spin-polarised G0W0@HSE06 (with PBE+U's spin-orbit coupling added) gives CdNi2O3 (P-3m1) (start: HSE06) a HSE06+G0W0 band gap with spin-orbit coupling of 2.64 eV, an energy separation between spin-up and spin-down conduction band minima from one-shot GW on HSE06 with spin-orbit interaction of 0.00 eV and an offset of the lowest unoccupied d level above the conduction band edge from HSE06-based G₀W₀ including spin-orbit coupling of 1.88 eV.